Simulation summary

Within DFT (r2SCAN), Li6OCl4 (space group No. 167) is found to have a calculated least direct gap of 4.99 eV.
Within hybrid DFT (HSE06), Hf15SiO32 (space group P1) is found to have a calculated band gap of 5.9 eV.